Simulation summary

Calculations on Ti3SiGe4 [Amm2] (on the lattice of Sn3SiGe4) with SevenNet-0 (machine-learned potential) yield a lowest optical phonon at the zone centre (negative if imaginary) of 15.50 cm⁻¹.